Computed values

At the HSE06 level, monoclinic WY₂O₆ (100) (half a layer of YO₂ termination above O, from the bulk band edges) shows a VBM depth below vacuum of 7.51 eV.
At the r2SCAN+rVV10 level, a film of cubic NiSi₂(110) on cubic ErAs(100) shows a work of interfacial separation of 1.12 J/m², a minimum distance across the interface d_min of 2.66 angstrom and a contact potential difference Φ(NiSi₂) − Φ(ErAs) of 0.56 eV.